Computed values

Hf5TiIn2 (C222); r2SCAN; volume of the unit cell: 339.2 Å³; number of formula units Z: 2
PbCaZrNbO6 (F-43m); PBE; unit cell volume (Z = 4): 553.6 Å³; volume per atom: 13.84 Å³
TiPt5 (P2/m); r2SCAN; unit cell volume: 91.19 Å³; number of atoms in the cell: 6
Ga3PSb2 (P3m1); r²SCAN+D3(BJ); conventional cell volume (Z = 2): 306.0 Å³
cubic V2SiO4 (#227); r2SCAN; unit cell volume: 552.7 Å³; number of atoms in the cell: 56
tetragonal In3Nb (#139); PET-OMat-S (machine-learned potential); volume of the unit cell: 171.4 Å³; number of formula units Z: 2; volume per atom: 21.43 Å³
trigonal GaInNSb (#156); PET-OMat-S (machine-learned potential); cell volume V: 89.61 Å³; number of formula units Z: 1
LaInHgS3 (Cmcm); PBEsol; volume of the unit cell: 649.1 Å³; number of formula units Z: 4
AlB2-type vanadium diboride; TPSS; cell volume (Z = 1): 23.15 Å³; volume per atom: 7.718 Å³
tetragonal AlInB2N4 (#121); PBEsol; unit cell volume: 143.5 Å³; number of formula units Z: 2
orthorhombic ReW2Ti (#71); r2SCAN; unit cell volume (8 atoms): 124.0 Å³; volume per atom: 15.50 Å³
rhombohedral Sn2CdSrO6 (#146); HSE06; cell volume V (hexagonal axes): 413.4 Å³; number of atoms in the cell: 30; volume per atom: 13.78 Å³